DFT results

| formula | space group | functional | volume [A^3/atom] |
|---|---|---|---|
| KMnIn2Cl5 | Cmc21 | r2SCAN+U+rVV10 | 28 |